Computed values

r2SCAN on a learned potential's paths predicts that Mg diffusion via vacancies in MgZnO2 (space group Pmc2_1, no. 26) (ion charge: 2, path: the easiest that leads in all three directions) has a 3D migration barrier via the mobile ion's own sites only of 2.57 eV.